First-principles data

| formula | symmetry | functional | unit cell volume [Å³] | number of atoms in the cell |
|---|---|---|---|---|
| ordered Ge<sub>0.25</sub>Si<sub>0.75</sub> | P-4m2, No. 115 | r²SCAN | 82.75 | 4 |